Computed values

Calculations on marcasite-type FeSe2 with optB88-vdW yield a net spin moment of 0.0 μ_B/atom.
Calculations on Co3GaN (space group Pm-3m) with r²SCAN yield a free-carrier plasma frequency of 3.06 eV, a Fermi velocity v_F (rms) of 3.33 ×10⁵ m/s, a resistivity–mean free path product (ρλ) of 18.7 ×10⁻¹⁶ Ω m² and a current spin polarization of 12 %.
With r²SCAN, we obtain for rhombohedral PdCaF6 (space group R-3) a highest longitudinal-optic (LO) polar mode frequency of 662 cm-1.
Calculations on tetragonal PtNi2V (space group I-4m2) with r²SCAN yield a logarithmic volume derivative of the magnetic moment of 9.12 and an incompressibility K of 238 GPa.